DFT results

PdB in Pnma
functional: r2SCAN
net magnetic moment: 0.00 μB per formula unit

CdAlBiTe in R3m
functional: HSE06
net magnetic moment: 0.00 μB per formula unit